Computed values

At the r²SCAN level, Co2Ni [I41/amd] shows a net moment per formula unit of 4.30 μB. At the r²SCAN level, Sc4Se5 [I4/m, no. 87] shows a net moment per formula unit of 0.00 μB. At the r²SCAN level, BaNi2Al9 [P6/mmm, no. 191] shows a net moment per formula unit of 0.00 μB. According to r²SCAN, BaSnSi3O9 [P-6c2] has a net moment per formula unit of 0.00 μB. According to HSE, Sm3TmO6 [R-3, no. 148] (remark: 4f moments left out) has a net moment per formula unit of 0.00 μB. According to HSEsol, Mg5TeSe4 [I-4m2, no. 119] has a net moment per formula unit of 0.00 μB. At the r²SCAN level, Sr8MgAl3Nb4O24 [P4/m, no. 83] shows a net moment per formula unit of 0.00 μB. At the r²SCAN level, Y8Th4Co5Al [Immm] shows a net moment per formula unit of 0.00 μB.